{"compound": "(BaₓSr₁₋ₓ)₂ZnWO₆ (x = 0.75)", "space_group": "Fm3̄m, no. 225", "system": "configurationally random alloy", "method": "DFT (r2SCAN)", "formation energy [eV per atom]": -2.7}
{"compound": "GaAs(110)/LaRhO₃(001) junction", "method": "r2SCAN+rVV10", "work of separation [J/m²]": 1.84, "shortest distance across [Å]": 1.95, "interface dipole [eV]": 0.655}
{"compound": "Sc6Sn2C", "space_group": "Fm-3m", "method": "DFT (r2SCAN)", "nearest neighbours (Sc–C) [Å]": 2.24, "nearest neighbours (Sc–Sn) [Å]": 3.20}
{"compound": "Al3BAs3Sb", "space_group": "Amm2", "method": "DFT (r2SCAN)", "volume [Å³ per atom]": 22}
{"compound": "BiLa₃Rh", "space_group": "Pnma, no. 62", "method": "r2SCAN+rVV10", "shear modulus [GPa]": 24, "Young's modulus [GPa]": 62}
{"compound": "TbAuSn", "space_group": "P63mc", "method": "r2SCAN+SOC", "remark": "The undoped crystal's own electrons and holes change the coefficient by 10 μV/K or more up to 10²⁰ per cm³ at 300 K, up to 10²⁰ at 600 K and up to 10²⁰ at 900 K, and the second set's often at heavier doping and lower temperature too. Those values, of which some even have their sign reversed, hang on the overlap, and on giving electrons and holes the same relaxation time. r2SCAN can close a real gap. In the DFT code and without spin-orbit coupling, HSE06 gives these bands no gap", "undoped Seebeck coefficient with scattering by density of states (300 K) [μV/K]": 89, "undoped Seebeck coefficient with scattering by density of states (600 K) [μV/K]": 94, "undoped Seebeck coefficient with scattering by density of states (900 K) [μV/K]": 70}
{"compound": "Br₃H₃S₃TiZr₂", "space_group": "Cm, no. 8", "method": "optPBE-vdW", "volume [Å³ per atom]": 18}
{"compound": "Sb₅₄Se₄₆ glass", "method": "r2SCAN with HSE06's shift", "remark": "a learned potential made the glass; this method failed a lab check: Tauc gap, between like materials", "calculated Tauc gap [eV]": 0.622}